Simulation summary

Calculations on Sc3CuAu2In3 [P-62m, No. 189] with r²SCAN yield a permittivity at 633 nm (ε1) of -2.6 and a permittivity at 633 nm (ε2) of 22.